formula; symmetry; method; unit cell volume (20 atoms) [Å³]; volume per atom [Å³]
orthorhombic Sn2GePb7; Imm2, No. 44; PBEsol; 758.1; 37.90